Calculated properties

At the r2SCAN+rVV10 level, C24H22Na2O12P4 (space group P-1, triclinic) shows an elastic constant (C24) of -1.1 GPa, an elastic constant (C25) of -2.9 GPa, an elastic constant (C26) of -4.2 GPa, an elastic constant (C34) of -17.4 GPa, an elastic constant (C35) of -15.3 GPa and an elastic constant (C36) of 7.6 GPa.